Computed values

## AgBiTe2 (space group R-3m)
PET-OMat-S (machine-learned potential) results
unit cell volume (hexagonal axes, 12 atoms): 358.8 Å³
volume per atom: 29.90 Å³

## Ti-Ni-Rh-Au compound TiNiRhAu (space group Pmmm)
r2SCAN meta-GGA results
unit cell volume: 55.92 Å³
number of formula units Z: 1
volume per atom: 13.98 Å³